Computed values

Task: estimate the EAM (force field) result for Ni₃Co [C2/m].
Answer: unit cell volume 87.71 Å³ and number of formula units Z 2

Task: estimate the r2SCAN+rVV10 result for BOF [Pmc21].
Answer: conventional cell volume 61.26 Å³ and number of atoms in the cell 6